First-principles data

cubic Ir₂Nb (space group Fd3̄m, #227)
functional: DFT-PBEsol
density of states within about 0.2 eV of the Fermi level: 1.249 states/eV per atom
shear modulus (Hill average): 140.9 GPa
Young's modulus (Hill average): 367.0 GPa
elastic constant C11: 449.4 GPa
elastic constant C12: 238.8 GPa
elastic constant C44: 171.3 GPa

hexagonal C₂GaV₄Zn (space group P6̄m2, #187)
functional: r²SCAN+SOC
density of states within about 0.2 eV of the Fermi level: 0.510 states/eV per atom

Sn6SiGe3 (space group Imm2), at 1 GPa
functional: DFT-r2SCAN
density of states within about 0.2 eV of the Fermi level: 0.064 states/eV per atom

monoclinic P₅Sb (space group Cm, #8), -1.5% biaxial strain in the (001) plane
functional: HSE06+D3(BJ)
density of states within about 0.2 eV of the Fermi level: 0.027 states/eV per atom

cubic In (space group Im3̄m, #229)
functional: rSCAN
density of states within about 0.2 eV of the Fermi level: 0.442 states/eV per atom
mean Fermi velocity: 15.97 10⁵ m/s

rhombohedral Cu₂Pd₄SiY (space group R3̄m, #166), +1.5% biaxial strain in the (0001) plane
functional: WC
density of states within about 0.2 eV of the Fermi level: 0.481 states/eV per atom

GaB3N2As2 (space group P-6m2), on the lattice of AlB3N2As2
functional: vdW-DF3-opt1
density of states within about 0.2 eV of the Fermi level: 0.271 states/eV per atom

tetragonal MgPt₂ScY (space group I4̄m2, #119)
functional: AM05
density of states within about 0.2 eV of the Fermi level: 0.712 states/eV per atom

tetragonal Ir₅Ni (space group P4/mmm, #123), -2% biaxial strain in the (110) plane
functional: DFT-r2SCAN
density of states within about 0.2 eV of the Fermi level: 0.902 states/eV per atom
energy relative to the unstrained cell: 21.28 meV/atom
mean in-plane stress, positive in tension: -13.18 GPa

Ta4MoCr (space group P4/mmm)
functional: DFT-r2SCAN
density of states within about 0.2 eV of the Fermi level: 1.011 states/eV per atom

W5Mo3 (space group R32), (10-10) surface, 10.2 Å film
functional: HISS
density of states within about 0.2 eV of the Fermi level: 0.555 states/eV per atom

SnGe (space group C2/m), at 2 GPa
functional: DFT (LDA)
density of states within about 0.2 eV of the Fermi level: 0.011 states/eV per atom

orthorhombic Co₅Ru (space group Cmmm, #65)
functional: DFT-PBEsol
density of states within about 0.2 eV of the Fermi level: 1.621 states/eV per atom
spin polarisation near the Fermi level: -11.47 %
largest spin moment on one atom: 1.304 μB

C15 Fe₂Zr (space group Fd3̄m, #227), -1.5% biaxial strain in the (001) plane, other dimensions held
functional: DFT-r2SCAN
density of states within about 0.2 eV of the Fermi level: 0.523 states/eV per atom
spin polarisation near the Fermi level: -3.22 %
largest spin moment on one atom: 2.167 μB
expt.: unstrained Fe2Zr (MgCu2 type, Fd-3m): ordered moment 1.56 μB (for Fe)

tetragonal Pt₂Si₂Zr (space group P4/nmm, #129)
functional: DFT-PBEsol
density of states within about 0.2 eV of the Fermi level: 0.436 states/eV per atom
shear modulus (Hill average): 67.79 GPa
Young's modulus (Hill average): 182.4 GPa
elastic constant C11: 267.5 GPa
elastic constant C12: 152.4 GPa
elastic constant C13: 156.0 GPa

monoclinic Ca₂FeN₂ (space group C2/m, #12)
functional: DFT (LDA)
remark: not the ground state; doubtful: the average over energy may be far from the value at the Fermi level itself, and can even change the other way
density of states within about 0.2 eV of the Fermi level: 0.416 states/eV per atom

tetragonal Co₂Rh(100) slab (space group P4/nmm, #129), 3.9 Å film
functional: DFT-PBEsol
density of states within about 0.2 eV of the Fermi level: 1.544 states/eV per atom
spin polarisation near the Fermi level: -38.15 %
largest spin moment on one atom: 1.930 μB

trigonal STe₅Ti₃ (space group P3m1, #156), +1% biaxial strain in the (0001) plane
functional: BEEF-vdW
density of states within about 0.2 eV of the Fermi level: 0.503 states/eV per atom

orthorhombic FeW₃ (space group Cmmm, #65)
functional: DFT (LDA)
density of states within about 0.2 eV of the Fermi level: 0.768 states/eV per atom
mean Fermi velocity: 4.524 10⁵ m/s
spin polarisation near the Fermi level: -8.80 %
largest spin moment on one atom: 1.912 μB

tetragonal MoSnW (space group I4/mmm, #139)
functional: DFT-PBEsol
density of states within about 0.2 eV of the Fermi level: 0.344 states/eV per atom

trigonal Se₄Sn₃Te₂ (space group P3m1, #156), at 3 GPa
functional: r²SCAN+D3(BJ)
density of states within about 0.2 eV of the Fermi level: 0.404 states/eV per atom

RuB (space group P-6m2)
functional: DFT-HSE06
density of states within about 0.2 eV of the Fermi level: 0.209 states/eV per atom
mean Fermi velocity: 8.489 10⁵ m/s

cubic Au₄LaPd (space group F4̄3m, #216)
functional: DFT-HSE06
density of states within about 0.2 eV of the Fermi level: 0.490 states/eV per atom
shear modulus (Hill average): 38.19 GPa
Young's modulus (Hill average): 103.6 GPa
elastic constant C11: 169.8 GPa
elastic constant C12: 95.19 GPa
elastic constant C44: 38.77 GPa

tetragonal CHf₂N₄Ti₃ (space group I4mm, #107), -3% biaxial strain in the (110) plane
functional: DFT-r2SCAN
density of states within about 0.2 eV of the Fermi level: 0.334 states/eV per atom
energy relative to the unstrained cell: 42.08 meV/atom
mean in-plane stress, positive in tension: -22.67 GPa